DFT results

Crystal  Symmetry  System  observed  Functional  Remark  Result
Sc2Au2CuZnAl2  P-4m2  -  -  PET-MAD-S 1.6 (machine-learned potential)  -  minimum optical phonon frequency ω_min at the Γ point (imaginary modes negative) 16.47 cm^-1
FrLuTe₂  P6₃/mmc  -  -  PBEsol  -  minimum optical phonon frequency ω_min at the Γ point (imaginary modes negative) 25.68 cm^-1; one-third of the trace of the high-frequency dielectric tensor 7.315; mean long-wavelength refractive index 2.705; optical birefringence (extraordinary minus ordinary) -0.205
Cd₂MgS₃  I4̄m2  -  -  PBEsol  -  minimum optical phonon frequency ω_min at the Γ point (imaginary modes negative) 49.08 cm^-1; isotropic average of the lattice thermal conductivity tensor at room temperature 9.320 W m⁻¹ K⁻¹; lattice thermal conductivity κ⊥ (normal to c) at room temperature 10.20 W m⁻¹ K⁻¹; orientation-averaged phonon thermal conductivity at room temperature for isotopically pure material 9.590 W m⁻¹ K⁻¹
AsCuTe  Pnma  -  -  r2SCAN  metallic, and in good metals electrons carry most of the heat; the lattice part leaves out scattering by electrons, so may be too high  minimum optical phonon frequency ω_min at the Γ point (imaginary modes negative) 36.52 cm^-1; isotropic average of the lattice thermal conductivity tensor at room temperature 6.914 W m⁻¹ K⁻¹; orientation-averaged phonon thermal conductivity at room temperature for isotopically pure material 7.022 W m⁻¹ K⁻¹
CaCo₂P₂  I4/mmm  -  -  BEEF-vdW  -  minimum optical phonon frequency ω_min at the Γ point (imaginary modes negative) 190.2 cm^-1
AlBa₂Mg₃  R3̄m  -  -  PBEsol  -  minimum optical phonon frequency ω_min at the Γ point (imaginary modes negative) 81.29 cm^-1; 300 K lattice-scattering resistivity in the basal plane 65.20 uOhm cm; c-axis ρe-ph at room temperature 50.24 uOhm cm; electron-phonon coupling strength λ 0.552; electron mean free path λ (300 K) 3.649 nm
wurtzite boron arsenide  P6₃mc  -  BAs (F-43m): thermal conductivity = 1000 W/(m K); BAs (zincblende, F-43m): thermal conductivity = 1180 W/(m K) (single crystal, 298 K, isotopically pure 11B, highest of many spots, time-domain thermoreflectance), thermal conductivity = 1260 W/(m K) (single crystal, 298 K, isotopically pure 10B, highest of many spots, time-domain thermoreflectance)  PBEsol  -  minimum optical phonon frequency ω_min at the Γ point (imaginary modes negative) 130.2 cm^-1; one-third of the trace of the high-frequency dielectric tensor 9.716; isotropic average of the lattice thermal conductivity tensor at room temperature 928.5 W m⁻¹ K⁻¹; lattice thermal conductivity κ⊥ (normal to c) at room temperature 990.9 W m⁻¹ K⁻¹; c-axis lattice thermal conductivity at room temperature 803.8 W m⁻¹ K⁻¹; orientation-averaged phonon thermal conductivity at room temperature for isotopically pure material 1053 W m⁻¹ K⁻¹
C5H7N11O6  P-1  at 1 GPa  -  r²SCAN+D3(BJ)  -  minimum optical phonon frequency ω_min at the Γ point (imaginary modes negative) 47.97 cm^-1